DFT results

RbBa2BiO5 [Immm]; DFT (r2SCAN); Bi 6p electron count per atom (filled states) 1.1; bismuth 6p band centre (filled states only, valence band top at zero) -3.30 eV; O 2p electron count per atom (filled states) 5.2; oxygen 2p band centre (filled states only, valence band top at zero) -1.24 eV
FeTe2O5 [Pna21]; r2SCAN+U; O 2p electron count per atom (filled states) 5.0; oxygen 2p band centre (filled states only, valence band top at zero) -4.29 eV
La₂AgAu [Pmc2₁]; DFT (r2SCAN); Au 5d electron count per atom (filled states) 9.5; centroid of the occupied Au 5d PDOS (EF = 0) -5.00 eV
C₂₀H₁₈N₂O₈ [P-1]; r2SCAN+rVV10; C 2p electron count per atom (filled states) 2.6; carbon 2p band centre (filled states only, valence band top at zero) -4.83 eV; H 1s electron count per atom (filled states) 0.6; hydrogen 1s band centre (filled states only, valence band top at zero) -5.94 eV; O 2p electron count per atom (filled states) 4.7; oxygen 2p band centre (filled states only, valence band top at zero) -2.79 eV
HgIn₂F₂ [I4/mmm]; DFT (r2SCAN); Hg 5d electron count per atom (filled states) 9.9; centroid of the occupied Hg 5d PDOS (EF = 0) -7.13 eV; In 5s electron count per atom (filled states) 1.6; centroid of the occupied In 5s PDOS (EF = 0) -3.74 eV; In 5p electron count per atom (filled states) 1.0; centroid of the occupied In 5p PDOS (EF = 0) -4.83 eV
Ti₂Ni₅Ir [Pbam]; DFT (r2SCAN); Ti 3d electron count per atom (filled states) 2.9; centroid of the occupied Ti 3d PDOS (EF = 0) -2.79 eV; Ni 3d electron count per atom (filled states) 8.8; centroid of the occupied Ni 3d PDOS (EF = 0) -2.06 eV; Ir 5d electron count per atom (filled states) 8.1; centroid of the occupied Ir 5d PDOS (EF = 0) -3.49 eV
CaCuSn2 [Immm]; DFT (r2SCAN); Cu 3d electron count per atom (filled states) 9.7; centroid of the occupied Cu 3d PDOS (EF = 0) -3.49 eV; Sn 5s electron count per atom (filled states) 1.6; centroid of the occupied Sn 5s PDOS (EF = 0) -7.41 eV; Sn 5p electron count per atom (filled states) 3.2; centroid of the occupied Sn 5p PDOS (EF = 0) -2.79 eV
Ti6IrGe2 [P-62m]; DFT (r2SCAN); Ge 4p electron count per atom (filled states) 3.2; centroid of the occupied Ge 4p PDOS (EF = 0) -2.99 eV
Ti₂FeNiIr₂In₂ [P-4m2]; DFT (r2SCAN); Ti 3d electron count per atom (filled states) 2.8; centroid of the occupied Ti 3d PDOS (EF = 0) -2.30 eV; Fe 3d electron count per atom (filled states) 6.8; centroid of the occupied Fe 3d PDOS (EF = 0) -2.09 eV; Ni 3d electron count per atom (filled states) 8.9; centroid of the occupied Ni 3d PDOS (EF = 0) -1.86 eV
Ca2MgZn4Al3 [P-4m2]; DFT (r2SCAN); Zn 3d electron count per atom (filled states) 10; centroid of the occupied Zn 3d PDOS (EF = 0) -7.48 eV; Al 3p electron count per atom (filled states) 3.4; centroid of the occupied Al 3p PDOS (EF = 0) -2.33 eV
Mg₂ZrPd₂ [Cmmm]; DFT (r2SCAN); Zr 4d electron count per atom (filled states) 3.0; centroid of the occupied Zr 4d PDOS (EF = 0) -2.32 eV; Pd 4d electron count per atom (filled states) 9.4; centroid of the occupied Pd 4d PDOS (EF = 0) -3.60 eV
C15H18N2O5 [P-1]; r2SCAN+rVV10; C 2p electron count per atom (filled states) 2.7; carbon 2p band centre (filled states only, valence band top at zero) -4.93 eV; H 1s electron count per atom (filled states) 0.6; hydrogen 1s band centre (filled states only, valence band top at zero) -6.23 eV; O 2p electron count per atom (filled states) 4.8; oxygen 2p band centre (filled states only, valence band top at zero) -4.31 eV
Nb₅Ga₂As [I4/mcm]; DFT (r2SCAN); Nb 4d electron count per atom (filled states) 4.3; centroid of the occupied Nb 4d PDOS (EF = 0) -2.19 eV; Ga 4s electron count per atom (filled states) 1.0; centroid of the occupied Ga 4s PDOS (EF = 0) -7.30 eV; Ga 4p electron count per atom (filled states) 2.3; centroid of the occupied Ga 4p PDOS (EF = 0) -3.00 eV
Ir4ZnAl3 [R-3m]; DFT (r2SCAN); Ir 5d electron count per atom (filled states) 8.2; centroid of the occupied Ir 5d PDOS (EF = 0) -3.36 eV; Zn 3d electron count per atom (filled states) 10; centroid of the occupied Zn 3d PDOS (EF = 0) -7.43 eV; Al 3p electron count per atom (filled states) 2.3; centroid of the occupied Al 3p PDOS (EF = 0) -5.01 eV
CdO [P63/mmc]; DFT (r2SCAN); Cd 4d electron count per atom (filled states) 9.9; cadmium 4d band centre (filled states only, valence band top at zero) -6.61 eV; O 2p electron count per atom (filled states) 5.3; oxygen 2p band centre (filled states only, valence band top at zero) -2.05 eV
CsAl(NH2)4 [P4/n]; r2SCAN+rVV10; Cs 5p electron count per atom (filled states) 5.9; cesium 5p band centre (filled states only, valence band top at zero) -7.59 eV; Al 3p electron count per atom (filled states) 1.0; aluminum 3p band centre (filled states only, valence band top at zero) -3.47 eV; N 2p electron count per atom (filled states) 4.5; nitrogen 2p band centre (filled states only, valence band top at zero) -3.25 eV